Simulation summary

* MnFeP₂ in P2₁/m: r²SCAN electric field gradient Vzz at Mn 2.83 ×10²¹ V/m², EFG asymmetry parameter η at the Mn site 0.87, Mn quadrupolar coupling constant CQ (absolute value) 22.5 MHz, highest NQR transition frequency for Mn 6.09 MHz, electric field gradient Vzz at Fe -4.24 ×10²¹ V/m², EFG asymmetry parameter η at the Fe site 0.73
* Al2STeSe in Cc: r²SCAN D_calc 3.604 g/cm^3, mean nearest-neighbour (NN) spacing 2.332 Å, lattice constant a 7.036 Å, b lattice parameter 11.70 Å, lattice parameter c 7.014 Å, lattice parameter β (conventional cell) 110.9 degrees
* corundum-type Mg₄Nb₂O₉: r²SCAN max. phonon frequency 809 cm⁻¹, highest LO phonon frequency at Γ 809 cm⁻¹, phonon band center 391 cm⁻¹, Debye temperature from the mean lattice vibrational frequency 750 K, largest gap in the phonon spectrum 0 cm⁻¹, zero-point energy 72.7 meV per atom
* BaCa2Ti2H14 in I4/mmm, electrons: HSE06 + spin-orbit coupling Seebeck coefficient at 300 K and a carrier concentration of 1e+18 cm⁻³ -480 μV/K, Seebeck coefficient at 300 K and a carrier concentration of 1e+19 cm⁻³ -285 μV/K, Seebeck coefficient at 300 K and a carrier concentration of 1e+20 cm⁻³ -115 μV/K, Seebeck coefficient at 300 K and a carrier concentration of 1e+21 cm⁻³ -28 μV/K
* FeRhPd2Pt2 in Pmc21: r²SCAN density of states at the Fermi energy including spin-orbit interaction 0.81 per eV per atom
* La₂Pt₆Si in C2/m: r²SCAN absorption cross section per unit volume of a small sphere in water from 400 to 700 nm 15 μm²/μm³, absorption cross section per unit volume of a small sphere in water from 700 to 1350 nm 3.8 μm²/μm³
* Th₂NiN in Cmcm, (150) face, without spin polarization: LDA workfunction 3.03 eV
* ScZnAl2 in P4/mmm: r²SCAN average interband dielectric loss factor ε″ over the 800–2500 nm band 21
* Cu2InAlSe2S2 in C2: r²SCAN frequency of the most intense Raman mode 207 cm⁻¹, integrated intensity of the strongest Raman line as a percentage of the total 34, absolute Raman scattering efficiency of the strongest line 5700 ×10⁻⁹ per cm per sr, differential Raman cross section per unit volume summed over all lines 17000 ×10⁻⁹ per cm per sr, average electronic dielectric constant 7.67
* BaAgIn₅ in P4/mmm: r²SCAN Ba-5d N(EF) per eV per Ba atom 0.49, Ag-4d N(EF) per eV per Ag atom 0.085, In-5s N(EF) per eV per In atom 0.092, In-5p N(EF) per eV per In atom 0.45
* Ag₂SeI₄ in I4/m: r²SCAN lowest zone-center optical phonon frequency (negative if imaginary) 32.78 cm⁻¹, average ε∞ 6.317, mean long-wavelength refractive index 2.513
* LiSnP in P6₃mc, (101̄3) face: r2SCAN+rVV10 (remark: perhaps lowered by a distortion) γ_surf 0.57 J/m2
* brownmillerite-type Sr₂In₂O₅: HSE06 theoretical Eg^dir 2.319 eV
* Nb₄GaSb₂ in I4/mcm: r²SCAN electric field gradient Vzz at Nb 5.26 ×10²¹ V/m², EFG asymmetry parameter η at the Nb site 0.81, Nb quadrupolar coupling constant CQ (absolute value) 40.7 MHz, highest NQR transition frequency for Nb 6.41 MHz, electric field gradient Vzz at Ga 5.00 ×10²¹ V/m², EFG asymmetry parameter η at the Ga site 0.00
* BaPtWO6 in P312: r²SCAN electric field gradient Vzz at O 9.23 ×10²¹ V/m², EFG asymmetry parameter η at the O site 0.23, O quadrupolar coupling constant CQ (absolute value) 5.72 MHz, highest NQR transition frequency for O 1.70 MHz
* Ta₄Au in Fmmm, -1% biaxial strain parallel to (010): r²SCAN near-Fermi-level density of states (DOS, window half-width ≈ 0.2 eV) 0.846 states/eV per atom, ΔE vs. the undeformed cell 3.652 meV per atom, half-trace of the in-plane stress tensor (compression negative) -3.379 GPa